DFT results

At the r²SCAN level, PtLiH in #187 shows a total magnetic moment per atom of 0.00 μ_B/atom.
At the r²SCAN+U level, UMn2BaO6 in #225 shows a crystallographic density Dx of 5.34 g/cm3 and an electronic density of states at the Fermi level N(EF) of 0.26 per eV per atom.
According to r²SCAN, VAgRb2S4 in #70 has a heat of formation of -1.11 eV/atom.
According to VASP (PBE+U), Ca in 700 nm of Ga18In18N36, doped to 1e17 cm⁻³ has a trap energy measured from the top of the valence band of 0.5029 eV, a VOC of 1.28 V and a power conversion efficiency (PCE) of 11.3 %.
According to r²SCAN+rVV10, Zr2P3S in #99 has a total magnetic moment per atom of 0.00 μ_B/atom.
According to r²SCAN, TlSbO3 in #163 has a DOS effective mass of electrons mde of 1.34 m_0, a minimum directional electron effective mass of 0.91 m_0, a largest principal value of the conduction-band effective mass tensor of 4.55 m_0, an energy separation to the next conduction band at the CBM of 0.10 eV, a hole DOS mass of 0.96 m_0 and a lowest hole effective mass in any crystal direction of 0.51 m_0.
At the PBEsol level, PbPdLi2 in #216 shows a superconducting coherence length in the clean limit of 1993 nm, a λ⟨ω²⟩ of 143 meV², a clean-limit London penetration depth of 35 nm and an Allen–Dynes logarithmic average frequency of 8.7 meV.
At the PBEsol level, ordered Li2Se0.75S0.25 in #221 shows a computed band-gap energy of 2.81 eV.
At the r²SCAN+U level, Mn3Y2O6 in #12 shows a crystallographic density Dx of 5.07 g/cm3 and a decomposition energy ΔEd (compound minus competing phases) of 88 meV per atom.
At the PBEsol against the same mixture level, CrSc2Rb3O6 in #12 (compare: mixture) shows a PBEsol decomposition energy ΔE_decomp (compound minus competing-phase mixture) of 59 meV per atom.
At the r²SCAN+rVV10 level, BaSeHI in #19 shows a heat of formation of -1.42 eV/atom.
According to r²SCAN+rVV10, K4GeP4S12 in #15 has a total magnetic moment per atom of 0.00 μ_B/atom.
According to r²SCAN, CuO (copper(II) oxide) in #131 has a crystallographic density Dx of 6.14 g/cm3, a decomposition energy ΔEd (compound minus competing phases) of 9 meV per atom and a cohesive energy Ec of 4.13 eV/atom. Experiment gives CuO (C2/c) a cohesive energy of 3.86 eV per atom (298 K). Experiment gives CuO (tenorite, C2/c) a density of 6.509 g/cm³ (X-ray).
According to r²SCAN, Ti2HfBa3O9 in #194 has a heat of formation of -3.48 eV/atom.
According to HSE06@PBE, HfAl2BaO6 in #11 has a computed band-gap energy of 4.04 eV.
At the r²SCAN level, the point defect Sb_P in a sheet of P (elemental phosphorus) (1 in 32) (remark: doubtful) shows an electron affinity of 4.34 eV.
At the r²SCAN level, SrZn2Sb2 in P-3m1 (+1.5% biaxial strain in the (0001) plane) shows an E_strain of 3.760 meV per atom and an average in-plane stress (tensile positive) of 1.431 GPa.
According to PBE, YSeS in #129 (wavelength: 633, thickness: 10) has a b* of 24, a C* of 32, a solar-weighted absorptance of a planar surface of 45 %, a visible light transmittance of a 10 nm thick film of 79 % and an energy width of the hyperbolic regime of 1.76 eV.
At the PBEsol level, B2 CoAl in Pm-3m (+0.8% biaxial strain in the (001) plane) shows a crystallographic density Dx of 6.283 g/cm3, a mean nearest-neighbour (NN) spacing of 2.452 Å, a distance from aluminum to the closest atom in its first coordination shell of 2.452 Å, a distance from Al to its farthest first-shell neighbor of 2.452 Å and a relative change in the (001) interplanar spacing of -0.636 %. When unstrained CoAl (B2, Pm-3m) is measured, the density is 6.14 g/cm³ (from lattice parameters).
According to r²SCAN, Hf3P in #82 has a crystallographic density Dx of 12.40 g/cm3, a decomposition energy ΔEd (compound minus competing phases) of 13 meV per atom, a cohesive energy Ec of 6.47 eV/atom and an electronic density of states at the Fermi level N(EF) of 0.47 per eV per atom.
At the PBE level, MnTiSc2C4 in #71 shows a total magnetic moment per atom of 0.15 μ_B/atom.
At the PBE0@PBE level, a sheet of ZrSSe in P-3m1 (2 layers) shows a computed band-gap energy of 2.18 eV. Measurements on ZrSSe (P-3m1) find a band gap of 1.46 eV (single crystal, n-type, approximate).
At the PBE level, the (111) surface of Zr3Ce in #221 shows an electron work function of 3.71 eV.
According to PBEsol, MgGeN2 in R-3m has an εs of 22.3.